formula  space group  method  heat of formation [eV atom⁻¹]
RhAg2SrF8  P2/m, No. 10  r2SCAN meta-GGA  -2.19
In5BAs6  Pm  r2SCAN meta-GGA  -0.19